Simulation summary

r2SCAN+rVV10 run on FrAtCl2 (R-3m) finished: mean Fr Bader volume = 41.2 Å3, mean At Bader volume = 42.1 Å3, mean Cl Bader volume = 31.5 Å3
r2SCAN meta-GGA run on HfZrRh2Cu2In2 (P-4m2) finished: imaginary part of the dielectric constant due to interband transitions at 0.5 eV = 35, imaginary part of the dielectric constant due to interband transitions at 0.75 eV = 8.4, imaginary part of the dielectric constant due to interband transitions at 1 eV = 16, imaginary part of the dielectric constant due to interband transitions at 1.25 eV = 41, imaginary part of the dielectric constant due to interband transitions at 1.5 eV = 18, imaginary part of the dielectric constant due to interband transitions at 2 eV = 9.4
HSE06 hybrid DFT run on NdBiO2Br2 (P4mm) (remark: 4f levels left out) finished: calculated minimum direct energy gap = 3.61 eV
DFT-LDA run on AgCu3 (Pmmm) finished: ΔE_f = 0.1 eV per atom
strained cells' stresses (r2SCAN+rVV10) run on BaCuCl3 (P2_1/c) finished: longitudinal modulus C_L as entered in AMSET = 46 GPa
r2SCAN meta-GGA run on Sr2Ti2As2OF2 (I4/mmm) finished: average linear thermal expansivity at T = 300 K = 10.8 ×10⁻⁶ K⁻¹, average linear thermal expansion coefficient between 300 and 1000 K = 11.6 ×10⁻⁶ K⁻¹, coefficient of thermal expansion at 300 K in the full quasiharmonic approximation = 11.3 ×10⁻⁶ K⁻¹, Gruneisen constant at 300 K = 1.14, isochoric temperature derivative of pressure at 300 K = 2.4 MPa/K, volumetric expansion from zero-point vibrations relative to the static lattice = 0.56 % of volume
r2SCAN + SOC run on α-BeI2 (Ibam), holes finished: peak thermoelectric power factor per relaxation time at 300 K = 7.6 ×10¹⁰ W/(m K² s), peak thermoelectric power factor per relaxation time at 600 K = 19 ×10¹⁰ W/(m K² s), peak thermoelectric power factor per relaxation time at 900 K = 25 ×10¹⁰ W/(m K² s)
MACE-MPA-0+D3(BJ) (machine-learned potential) run on Ba2BiNbO6 (C2/m) finished: polycrystalline shear modulus in the Voigt-Reuss-Hill approximation = 35.46 GPa, modulus of elasticity (Hill average) = 97.53 GPa, Hill-averaged Poisson ratio = 0.375, longitudinal wave velocity of the polycrystalline aggregate = 5.062 km s⁻¹, isotropic aggregate V_S = 2.263 km s⁻¹, Debye characteristic temperature from elastic data = 300.8 K